V2WO8 (space group #8), free carriers (electrons); r2SCAN + spin-orbit coupling; 300 K Seebeck coefficient when doped to 1e+18 carriers per cubic centimeter -608 uV/K; 300 K Seebeck coefficient when doped to 1e+19 carriers per cubic centimeter -411 uV/K; 300 K Seebeck coefficient when doped to 1e+20 carriers per cubic centimeter -222 uV/K; 300 K Seebeck coefficient when doped to 1e+21 carriers per cubic centimeter -72 uV/K
Li4MoO5 (space group #2), free holes; r2SCAN + spin-orbit coupling; 900 K Seebeck coefficient when doped to 1e+18 carriers per cubic centimeter 842 uV/K; 900 K Seebeck coefficient when doped to 1e+19 carriers per cubic centimeter 644 uV/K; 900 K Seebeck coefficient when doped to 1e+20 carriers per cubic centimeter 446 uV/K; 900 K Seebeck coefficient when doped to 1e+21 carriers per cubic centimeter 248 uV/K
Ca2LaPd2 (space group P21/m); DFT-r2SCAN; width of the photon-energy range with hyperbolic dispersion 0.00 eV; avg. Im ε_inter for λ from 800 to 2500 nm 32
Li4P2S6 (space group #164), calculated at 300 K; DFT-r2SCAN; κL along a in a single 100 nm grain 1.5 W m-1 K-1; phonon thermal conductivity in the b direction inside one 100 nm grain 1.5 W m-1 K-1; grain-interior phonon thermal conductivity parallel to c at 100 nm grain size 1.2 W m-1 K-1
AgCuIn2S4 (space group #121), point defect N_S; r2SCAN with HSE06 band edges (remark: further charges may be stable); ε(0/1−) − Ev 0.51 eV; Ec − ε(0/1−) 0.57 eV
ordered ScIn0.5Ga0.5HfN (space group #156); phonons alone in r2SCAN, at 300 K; electron MFP at room temperature from r²SCAN 13.1 nm
Ba2AgP (space group #225); DFT-HSE06; average volume per atom 31.4 Å3/atom
perovskite CaZrS3, point defect V_S, Wyckoff 4c, x = 0.46, y = 0.25, z = 0.63; DD-RSH-CAM (remark: further charges may be stable); ε(2+/1+) − Ev 2.21 eV; Ec − ε(2+/1+) 0.01 eV; ε(1+/0) − Ev 2.22 eV; Ec − ε(1+/0) 0.00 eV